Simulation summary

| crystal | symmetry | system | functional | remark | result | measured |
|---|---|---|---|---|---|---|
| BiS3Sc | R3c, #161 | (0001) in-plane biaxial strain of -2% | r²SCAN | doubtful: two programs disagree under PBEsol | orientationally averaged effective hole mass (harmonic average) 0.981 m0 | - |
| MgPtRhSc | P-42m, #111 | - | MACE-MPA-0 (machine-learned potential) | - | K0 131 GPa | - |
| AlIr4Mn2Tl | P4/mmm, #123 | - | rVV10 | not the ground state | near-Fermi-level density of states (DOS, window half-width ≈ 0.2 eV) 0.588 states/eV per atom; spin polarisation in the vicinity of the Fermi level 34.46 %; GH 81.30 GPa; E_Hill 213.3 GPa; stiffness matrix element C11 287.3 GPa; stiffness matrix element C12 115.0 GPa | - |
| MgAlF5·2H2O | Imma | - | r²SCAN shifted to the HSE06 gap | - | photon energy at which the direct absorption coefficient reaches 1 μm⁻¹ 8.44 eV; computed onset–gap separation (E_onset − E_gap) 0.21 eV; photon energy at which the direct absorption coefficient reaches 10 μm⁻¹ 10.14 eV; optical absorption coefficient for vertical transitions at a wavelength of 589 nm 0.00 per μm; η_max of an ideal 0.5 μm thick solar cell (direct transitions only) 0.0 % | - |
| velikite (Cu2HgS4Sn) | - | under uniaxial strain of -4.5% in the [100] direction, other dimensions fixed | PBEsol | - | E(ε) − E(0) 13.64 meV/atom; uniaxial tensile stress (negative in compression) -4.519 GPa | - |
| Ta4FeGa | P4/mcc | - | r²SCAN + spin-orbit coupling | - | local orbital moment on Ta for spin quantisation along the c axis 0.000 Bohr magnetons; local orbital moment on Fe for spin quantisation along the c axis 0.101 Bohr magnetons; m_orb(Fe) for M ∥ a 0.032 Bohr magnetons | - |
| a-Ge19Te81 | - | - | r²SCAN with HSE06's shift | a learned potential made the glass; this method failed a lab check: Tauc gap, between like materials | computed Tauc gap 0.554 eV | - |
| MgZr8 | P6/mmm | - | r²SCAN | - | formation energy per atom 0.0 eV/atom | - |
| B2CeIr3 | P6/mmm, #191 | - | r²SCAN | - | electric field gradient asymmetry η at the boron nucleus 0.00 | - |
| C2N2S3 | Pnma, #62 | - | optPBE-vdW | - | electron effective mass m* 0.87 m0 | - |
| Cu2NiPt3 | P4/mmm, #123 | - | r²SCAN | - | elastic shear modulus 75.4 GPa; Young's modulus E 203 GPa; negative ratio of transverse to axial strain 0.35; density ρ 16 g/cm3; B 218 GPa; universal elastic anisotropy index 0.81 | - |
| Cs2N4NiO12 | P-1, #2 | (001) facet | HSE06, as a correction to r²SCAN+rVV10 | about 0.6 eV less on a face of like energy | HSE06 depth of the valence band maximum below the vacuum level 7.37 eV; HSE06 electron affinity of the most stable surface 2.42 eV | - |
| wurtzite-derived zinc titanium nitride | - | - | r²SCAN shifted to the HSE06 gap | - | photon energy at which the direct absorption coefficient reaches 1 μm⁻¹ 3.97 eV; computed onset–gap separation (E_onset − E_gap) 0.43 eV; photon energy at which the direct absorption coefficient reaches 10 μm⁻¹ 4.01 eV; optical absorption coefficient for vertical transitions at a wavelength of 589 nm 0.00 per μm; η_max of an ideal 0.5 μm thick solar cell (direct transitions only) 0.0 % | - |
| ordered Cr3Ga0.5Al0.5 | Pm-3, #200 | - | r²SCAN | - | stiffness matrix element C11 183 GPa; stiffness matrix element C12 43.6 GPa; stiffness matrix element C44 71.6 GPa | - |
| C16H14FeN6S4 | P-1 | - | r²SCAN+rVV10 | - | electron effective mass m* 4.20 m0 | - |
| BiCsTe2 | R-3m, #166 | - | PET-OMAD-S (machine-learned potential) | - | GH 11.74 GPa; E_Hill 30.07 GPa; stiffness matrix element C11 36.73 GPa; stiffness matrix element C12 9.68 GPa; stiffness matrix element C13 18.81 GPa; stiffness matrix element C33 41.00 GPa | - |
| C2/m SrBi2O4(100) on Cmc21 Y3GaO6(110) | - | - | r²SCAN+rVV10 with HSE06 band edges | - | valence band offset Ev(SrBi2O4) − Ev(Y3GaO6) 0.53 eV; conduction band offset Ec(SrBi2O4) − Ec(Y3GaO6) -1.37 eV | - |
| Ni2PtY6 | Immm, #71 | - | r²SCAN | - | imaginary dielectric function ε2 (interband only) at 3 eV 10; imaginary dielectric function ε2 (interband only) at 5 eV 6.1 | - |
| calcium tellurite | P21, #4 | - | HSE06 | - | computed Eg 4.4 eV | - |
| BeO | P63/m | at 300 K | r²SCAN | - | lattice thermal conductivity 83 W/mK; isotopically pure lattice thermal conductivity 84 W/mK; lattice contribution to the thermal conductivity with 100 nm grains 36 W/mK; thermal diffusivity due to phonons 31 mm²/s; ρc_v 2.69 MJ/(m³ K); heat-capacity-weighted anharmonic linewidth-to-frequency ratio in percent 0.88 | BeO (wurtzite, P63mc): thermal conductivity = 260 W/(m K) |
| Ba3Co2O9Ru | Cm, #8 | - | r²SCAN+U | - | volume 13 Å³/atom | - |
| RbCdCO3H | P-6m2, #187 | lattice fixed to that of KCdCO3H | vdW-DF-cx | - | electron effective mass m* 0.34 m0 | - |
| costibite (cobalt antimony sulfide) | - | - | r²SCAN | - | stiffness matrix element C44 106 GPa; stiffness matrix element C55 67.3 GPa; stiffness matrix element C66 95.0 GPa | - |
| Pbcn V2C(010)/F-43m BP(110) | - | - | r²SCAN+rVV10 | this method failed a lab check: work of separation | ideal work of separation 3.52 J/m2 | - |
| ordered Ta0.5Nb0.5Mo | Fm-3m, #225 | - | r²SCAN | - | K0 235 GPa | - |
| C3H7N3O3S | P21/c, #14 | - | r²SCAN+rVV10 | - | Vzz at the S nucleus -2.10 ×10²¹ V/m²; electric field gradient asymmetry η at the sulfur nucleus 0.61; S quadrupolar coupling magnitude 3.52 MHz; position of the highest-frequency peak in the sulfur NQR spectrum 1.87 MHz | - |
| AuNi2Ta2 | P4/mbm, #127 | - | SevenNet-l3i5 (machine-learned potential) | - | K0 210 GPa | - |
| Cmcm YSi(010)/P21/m Bi2In4S9(101) contact | - | - | r²SCAN+rVV10 with HSE06 band edges | this method failed a lab check: a barrier's change between two metals on one substrate | Ec − EF at the interface -0.11 eV; EF − Ev at the interface 2.41 eV | - |
| P63/mmc Be(0001) on Pm-3m YPt3(111) | - | - | r²SCAN+rVV10 | - | ideal work of separation 3.89 J/m2; minimum atom–atom distance between film and substrate 2.24 Å; interfacial contact potential 1.04 eV | - |
| Co3FeNi2 | P2/m, #10 | - | LDA | - | computed Eg 0.0 eV | - |
| tin antimonide | I4mm, #107 | - | r²SCAN+rVV10 | - | first-neighbor distance r(Sn–Sb) 2.88 Å | - |
| Cu4ScTiZr6 | I4mm, #107 | - | PBEsol | without LO-TO splitting | highest optical phonon frequency at Γ 250 cm⁻¹ | - |